KIn(CO3)2 (R-3); r²SCAN; computed band gap: 4.16 eV
tetragonal BeCdGe2P4 (I-4); r²SCAN; highest polar longitudinal frequency: 529 cm-1